Y2Ni4AuAs3 [P-4m2] / DFT-r2SCAN / ρλ product along the least favorable axis: 25.7 ×10⁻¹⁶ Ω m²
tetragonal intermetallic CaMg₄Zn₂ [P4₂/mnm] / DFT-r2SCAN / ρλ product along the least favorable axis: 14.9 ×10⁻¹⁶ Ω m²
hexagonal Ti₄InPN₂ [P-6m2] / DFT-r2SCAN / ρλ product along the least favorable axis: 23.8 ×10⁻¹⁶ Ω m²
monoclinic intermetallic HfTi₄Ru [C2/m] / DFT-r2SCAN / ρλ product along the least favorable axis: 24.7 ×10⁻¹⁶ Ω m²
monoclinic intermetallic Y₅Cu₂ [C2/c] / DFT-r2SCAN / ρλ product along the least favorable axis: 57.4 ×10⁻¹⁶ Ω m²
orthorhombic intermetallic VRh₃ [Pmmn] / DFT-r2SCAN / ρλ product along the least favorable axis: 13.2 ×10⁻¹⁶ Ω m²
orthorhombic intermetallic La₁₂MgCu₅ [Immm] / DFT-r2SCAN / ρλ product along the least favorable axis: 37.7 ×10⁻¹⁶ Ω m²
tetragonal intermetallic SrIn₂Sn₂ [I4/mmm] / DFT-r2SCAN / ρλ product along the least favorable axis: 69.0 ×10⁻¹⁶ Ω m²